Compound & Space group & Case & measured & Method & Photon energy at which the absorption coefficient reaches 10 μm⁻¹ [eV] & Reflectance at 589 nm [%] & Real refractive index (589 nm) & 589 nm extinction coefficient & Real refractive index (193 nm) & 193 nm extinction coefficient \\
\hline
Al$_{4}$CO$_{4}$ (aluminum tetraoxycarbide) & Cmc2$_{1}$, No. 36 & +0.5% uniaxial strain along [100] & unstrained Al4CO4 (orthorhombic): refractive index = 2.01 (at 589 nm, greatest principal value) & PBEsol & 5.046 & 9.962 & 1.922 & 0.000 & 2.358 & 0.799 \\